Simulation summary

[DFT-r2SCAN] Co2LiNb (I4/mmm, #139): ΔHf = 0.06 eV atom⁻¹
[r2SCAN+U] nickel monoxide (P-3m1, #164): ΔHf = -1.22 eV atom⁻¹ [experiment: NiO (Fm-3m): formation enthalpy -239.7 kJ/mol (298.15 K)]
[DFT-PBEsol] lutetium oxyfluoride (R-3m, #166): ΔHf = -3.86 eV atom⁻¹
[DFT-r2SCAN] AlFe5Mn2 (P4/mmm, #123): ΔHf = -0.05 eV atom⁻¹
[DFT-PBE] Ba7Cu4S4 (P-3m1): ΔHf = -1.15 eV atom⁻¹
[r2SCAN+rVV10] AlNaTe2 (I4/mcm, #140): ΔHf = -0.81 eV atom⁻¹
[PET-OMat-S (machine-learned potential)] NWZr (P3m1, #156): ΔHf = -0.67 eV atom⁻¹
[DFT-r2SCAN] Ac3GaN (Pnma, #62): ΔHf = -0.78 eV atom⁻¹
[DFT-r2SCAN] Li14Ba2Pt3 (R32): ΔHf = -0.26 eV atom⁻¹
[DFT-r2SCAN] Ca2GePd6 (Fm-3m, #225): ΔHf = -0.69 eV atom⁻¹
[DFT (LDA)] C3Hf4N (Pm-3m, #221): ΔHf = -1.38 eV atom⁻¹
[DFT-PBEsol] N2TaV (Imm2, #44): ΔHf = -1.33 eV atom⁻¹
[DFT-r2SCAN] NaLiSO4 (I-4): ΔHf = -1.99 eV atom⁻¹
[DFT-r2SCAN] NaPd3H2 (P4/mmm): ΔHf = -0.14 eV atom⁻¹
[DFT-r2SCAN] Au5InPr3 (P6_3/mcm, #193): ΔHf = -0.78 eV atom⁻¹
[DFT-r2SCAN] YRh3Ga2 (P-3m1): ΔHf = -0.81 eV atom⁻¹